BaCdCl4 in I41/a / r2SCAN+rVV10 / mean atomic volume: 29 A^3/atom
GaAlSe3 in Cmc21, #36 / HSE06+D3 / theoretical direct band gap: 2.68 eV / volumetric mass density: 5.08 g/cm^3 / energy relative to competing phases: -1 meV atom⁻¹
NiCuSn2 in P-3m1, on the lattice of AuCuSn2 / revPBE / average DOS within approximately ±0.2 eV of the Fermi level: 0.613 states/eV per atom / average electron speed at the Fermi level: 6.256 10⁵ m/s
Li2ThCl6 in C2/m, #12 / r2SCAN+rVV10 / volumetric mass density: 3.43 g/cm^3 / energy relative to competing phases: 56 meV atom⁻¹ / E_coh: 4.27 eV atom⁻¹